DFT results

PBEsol run on cubic RhRuTi2 (Fm-3m) finished: cell volume V (Z = 4) = 227.9 Å³, volume per atom = 14.24 Å³
r²SCANh run on CdAl4S7 (C2) finished: unit cell volume = 531.1 Å³, number of atoms in the cell = 24
PBEsol run on tetragonal Fr3Sb (I4/mmm) finished: unit cell volume = 393.8 Å³, number of atoms in the cell = 8, volume per atom = 49.23 Å³
r²SCAN+rVV10 run on hexagonal VLaSe4 (P-6m2) finished: volume of the conventional unit cell = 156.4 Å³, number of atoms in the cell = 6
r²SCAN+SOC run on Y2IrSi (Amm2) finished: unit cell volume (8 atoms) = 176.0 Å³
PET-OMAD-S (machine-learned potential) run on rhombohedral YB (R-3m) finished: cell volume (hexagonal axes, 12 atoms) = 199.2 Å³, volume per atom = 16.60 Å³
PET-OMat-S (machine-learned potential) run on cubic Sn4Ni5Cu3Zr4 (P-43m) finished: cell volume = 256.0 Å³, number of atoms in the cell = 16
PBE run on cubic TlO4Cl (F-43m) finished: unit cell volume = 471.7 Å³, number of formula units Z = 4